Simulation summary

| Compound | Symmetry | Functional | Result |
|---|---|---|---|
| Ca₂ScAsO₆ | Fm3̄m | HSE06 | unit cell volume (40 atoms) 455.5 Å³; volume per atom 11.39 Å³ |
| zinc-blende BeSe | F4̄3m | GFN1-xTB (tight binding) | unit cell volume 136.1 Å³; number of atoms in the cell 8; volume per atom 17.01 Å³ |
| Sr₂AuN | P2₁/m | PBEsol | unit cell volume (Z = 2) 181.6 Å³; volume per atom 22.70 Å³ |
| TiNb₇ | I4/mmm | PBEsol | unit cell volume (Z = 2) 277.9 Å³ |
| PtNi₃Al₄ | Cmmm | SevenNet-0 (machine-learned potential) | unit cell volume (16 atoms) 203.4 Å³ |
| CaCuP | P63/mmc | PBEsol | unit cell volume (6 atoms) 107.4 Å³ |
| Cd₄HgTe₅ | R3m | MACE-MPA-0 (machine-learned potential) | unit cell volume (hexagonal axes) 1106 Å³; number of atoms in the cell 30 |
| Al₂NbO₅ | P2₁/c | r²SCAN+rVV10 | unit cell volume 614.4 Å³; number of atoms in the cell 64 |